Within r2SCAN+rVV10, aluminum phosphide (Al2P) (space group No. 164) is found to have an average volume per atom of 16.6 A^3/atom.